DFT results

| Crystal | Space group | Method | Remark | ωLO,max [cm-1] | experimental value |
|---|---|---|---|---|---|
| K4UO2(PO4)2 | P42/nmc | DFT-r2SCAN | - | 1140 | - |
| alpha-rubidium oxalate | - | DFT-r2SCAN | - | 1640 | - |
| SrSe2F10 | C2/c | r2SCAN and r2SCAN+rVV10 | - | 670 | - |
| C4H20MnN2O10S2 | P-1 | r2SCAN+U+rVV10 and HSE06 | - | 3503 | - |
| Nd2NiMnO6 | P21/c | r2SCAN+U and HSE06 | - | 682 | - |
| alpha-Cu2P2O7 | C2/c | r2SCAN and HSE06 | - | 1276 | - |
| AlN | Fm-3m | DFT-r2SCAN | - | 904 | AlN (wurtzite, P63mc): zone-centre LO phonon = 894 cm⁻¹ (A1) |
| HgIn4P4S | R3m | r2SCAN and r2SCAN+rVV10 | - | 342 | - |
| calcium cobalt fluoride CaCoF6 | R-3 | r2SCAN+U and HSE06 | - | 706 | - |
| sodium ruthenium hydride Na3RuH7 | P42/mnm | DFT-r2SCAN | - | 2083 | - |
| calcium hafnium oxide Ca2HfO4 | Pbca | DFT-r2SCAN | - | 681 | - |
| Sr2CoPN | P21/m | r2SCAN and HSE06 | - | 748 | - |
| gadolinium copper oxide GdCuO2 | P63/mmc | DFT-PBEsol | - | 702 | - |
| SbPS | P1 | r2SCAN and r2SCAN+rVV10 | - | 460 | - |
| HoCrO3 | Pnma | r2SCAN+U and HSE06 | - | 730 | - |
| MgPtAu2O4 | P2/m | DFT-r2SCAN | - | 670 | - |
| barium titanium vanadium oxide BaTiV2O8 | P-3m1 | DFT-r2SCAN | - | 985 | - |
| barium strontium molybdenum oxide BaSrMo2O8 | I-4m2 | DFT-r2SCAN | - | 933 | - |
| Sc2AlMoO6 | R3 | r2SCAN+U and HSE06 | - | 749 | - |
| 6H-Ba3CaRu2O9 | - | r2SCAN and HSE06 | has imaginary modes | 779 | - |
| NaCl-type strontium telluride | - | r2SCAN and r2SCAN+rVV10 | - | 167 | - |
| sodium barium tantalum oxide NaBa3TaO6 | R-3c | DFT-r2SCAN | - | 602 | - |
| NaSm3GeS7 | P63 | DFT-r2SCAN | - | 438 | - |
| half-Heusler GdNiBi | - | r2SCAN and HSE06 | - | 167 | - |
| NaI3O8 | P-4 | DFT-r2SCAN | - | 833 | - |
| Zn5SeS4 | I-4m2 | DFT-r2SCAN | - | 335 | - |
| rhombohedral Co3B7O13Cl boracite | - | r2SCAN+U and HSE06 | - | 1413 | - |
| LiNbO3-type zinc metagermanate | - | DFT-r2SCAN | - | 745 | - |
| Te2O3F2 | P-1 | r2SCAN and r2SCAN+rVV10 | - | 797 | - |
| lithium vanadium pyrophosphate | P21 | r2SCAN+U and HSE06 | - | 1256 | - |
| ZnCrTi(PO4)3 | R3c | r2SCAN+U and HSE06 | - | 1287 | - |
| Ca2RuH6 | Fm-3m | DFT-r2SCAN | - | 1647 | - |